{"formula": "monoclinic Al7Ca3Pt4", "sg": "No. 12", "xc": "DFT-r2SCAN", "formation energy [eV per atom]": -0.9}
{"formula": "orthorhombic BaClNO3", "sg": "No. 62", "xc": "DFT-r2SCAN", "formation energy [eV per atom]": -1.6}
{"formula": "SrV0.5Ru0.5O3", "sg": "No. 221", "case": "random solid solution", "xc": "r²SCAN+U", "formation energy [eV per atom]": -2.5}
{"formula": "LaVS3", "sg": "Pnma", "xc": "DFT-r2SCAN", "formation energy [eV per atom]": -1.9}
{"formula": "tetragonal ordered Ti0.5Zr0.5NbSi", "sg": "No. 107", "xc": "DFT-HSE06", "formation energy [eV per atom]": -0.7}
{"formula": "O6Os2Rb β-pyrochlore", "xc": "PBE0", "formation energy [eV per atom]": -1.1}
{"formula": "orthorhombic AgBa4Ca2Hf8NdO24", "sg": "No. 25", "xc": "DFT-r2SCAN", "formation energy [eV per atom]": -3.5}
{"formula": "LuGaNb2O8", "sg": "Cm", "xc": "rev-vdW-DF2", "remark": "doubtful: it includes the strain energy of another functional's geometry", "formation energy [eV per atom]": -2.8}
{"formula": "tetragonal CrO4Y", "sg": "No. 88", "xc": "DFT-r2SCAN", "formation energy [eV per atom]": -2.8}
{"formula": "hexagonal Al2B2O7Sr", "sg": "No. 182", "xc": "DFT-r2SCAN", "formation energy [eV per atom]": -3.1}
{"formula": "AlB2-type Si2Th", "xc": "DFT-r2SCAN", "formation energy [eV per atom]": -0.6, "expt.": "formation enthalpy = -174.1 kJ/mol, or -0.6015 eV/atom (hexagonal, 298 K)"}
{"formula": "orthorhombic BeMgS2", "sg": "No. 31", "xc": "r²SCAN+rVV10", "formation energy [eV per atom]": -1.4}